Computed values

wurtzite mercuric selenide / BLYP / unit-cell volume (4 atoms) 132.6 Å³
cesium manganese iodide (CsMnI3) [Pm-3m, #221] / PET-OMat-S (machine-learned potential) / unit-cell volume 201.4 Å³ / number of atoms in the cell 5
InTe [P-6m2] / r2SCAN+D3(BJ) / unit-cell volume (Z = 4) 287.6 Å³
HfTiMoPd [P4mm, #99] / optB88-vdW / unit-cell volume 68.25 Å³ / number of formula units Z 1
AlZr4In5 [P4/mmm, #123] / r2SCAN / unit-cell volume (10 atoms) 219.0 Å³
ruthenium(IV) oxide (RuO2) [P4_2/mnm, #136] / PBEsol / unit-cell volume (Z = 2) 61.99 Å³
Li2FePuO6 [R3, #146] / r2SCAN+U / unit-cell volume (hexagonal axes) 320.1 Å³ / number of formula units Z 3 / volume per atom 10.67 Å³
Dy3InN [Pm-3m, #221] / r2SCAN / unit-cell volume (Z = 1) 110.0 Å³
Ta6RhNi [Pm-3, #200] / MS-B86bl / unit-cell volume 131.7 Å³ / number of atoms in the cell 8
Ag2Pb2Te2S [R-3m, #166] / r2SCAN+rVV10 / unit-cell volume (hexagonal axes) 573.7 Å³ / number of atoms in the cell 21 / volume per atom 27.32 Å³
VAlO3 [R32, #155] / PBEsol+U (remark: doubtful: the cell isn't fully relaxed) / unit-cell volume (hexagonal axes, Z = 6) 284.2 Å³
SiGe [P-6m2] / PBEsol / unit-cell volume 257.1 Å³ / number of atoms in the cell 12